We ran DFT (LDA) on Co₂NiAl₆ (P3̄m1, No. 164) and found that its conventional cell volume is 129.1 Å³ and its number of formula units Z is 1. When zincblende ZnO is calculated with AM05, the volume of the conventional unit cell is 95.26 Å³ and the number of formula units Z is 4. We ran DFT (r2SCAN) on CsKPdO₂ (C2/m, No. 12) and found that its volume of the unit cell is 373.3 Å³ and its number of formula units Z is 4. We ran SevenNet-l3i5 (machine-learned potential) on Ba2PtFeZn6 (Fm-3m) and found that its cell volume (Z = 4) is 915.6 Å³.